DFT results

La2RhPt3Si4 (P-4m2)
functional: PET-OMAD-S (machine-learned potential)
GH: 50.79 GPa
aggregate Young's modulus Y (VRH): 136.4 GPa
elastic stiffness coefficient c11: 203.8 GPa
elastic stiffness coefficient c12: 108.5 GPa
elastic stiffness coefficient c13: 117.4 GPa
elastic stiffness coefficient c33: 212.2 GPa

GeSi2 (C2/m)
functional: GGA-PBEsol
GH: 58.55 GPa
aggregate Young's modulus Y (VRH): 143.0 GPa
νH: 0.221
theoretical Vickers hardness (Hv, empirical model): 8.840 GPa
vL (polycrystal): 6.916 km s⁻¹